Computed values

Ba2 Fe1 Sb1 Se5 [No. 62] was studied in r²SCAN+rVV10, where its VB1–VB2 splitting in the spin channel of the VBM equals 0.00 eV.